Simulation summary

PBEsol gives tetragonal ordered Cd0.8Hg0.2O (I4/m) a volume of the unit cell of 265.9 Å³ and a number of atoms in the cell of 20. PBEsol gives hexagonal Sn3Cd6Sr2 (P-62m) a volume of the unit cell of 290.7 Å³ and a number of formula units Z of 1. rev-vdW-DF2 predicts that orthorhombic TiTa2C3 (Immm) has a volume of the unit cell of 129.6 Å³ and a number of atoms in the cell of 12. r2SCAN predicts that tetragonal AlTi2Sb3 (P-4m2) has a volume of the unit cell of 122.1 Å³ and a number of atoms in the cell of 6. r2SCAN predicts that tetragonal Hf2C (P42/mnm) has a volume of the unit cell (6 atoms) of 98.00 Å³. PET-OMat-S (machine-learned potential) gives tetragonal MnNb2 (I4/mmm) a volume of the unit cell (6 atoms) of 95.31 Å³ and a volume per atom of 15.89 Å³. r2SCAN gives orthorhombic Ag3SBr (Fmm2) a volume of the unit cell (Z = 8) of 895.7 Å³. r2SCAN predicts that hexagonal Nb2TaN3 (P-62m) has a volume of the unit cell of 129.9 Å³ and a number of atoms in the cell of 12.